First-principles data

Compound; Space group; Case; Theory; Remark; Result
orthorhombic Na2PtSe2; Cmc21; Se monovacancy (V_Se), on the 4a site, fractional coordinates 0, 0.05, 0.26; r2SCAN with HSE06 band edges; further charges may be stable; "number of singly occupied orbitals in the 0 charge state 0.00; number of singly occupied orbitals in the -1 charge state 1; number of singly occupied orbitals in the -2 charge state 0.00"
ZnZrNb2O8; P2; Li on Zn's site; r2SCAN with HSE06 band edges; -; "number of singly occupied orbitals in the +2 charge state 1; number of singly occupied orbitals in the +1 charge state 0.00; number of singly occupied orbitals in the 0 charge state 1; number of singly occupied orbitals in the -1 charge state 0.00"